First-principles data

PbFe₂(SeO₃)₄ (P1)
functional: r2SCAN+U
⟨q_Bader⟩(Pb): 1.54 e
⟨q_Bader⟩(Fe): 2.00 e
⟨q_Bader⟩(Se): 2.08 e
⟨q_Bader⟩(O): -1.15 e